| compound | space group | method | m_h* (harmonic average over directions) [m_0] |
|---|---|---|---|
| zirconium titanium oxide (ZrTi₃O₈) | Pm, monoclinic | GGA-PBEsol | 1.497 |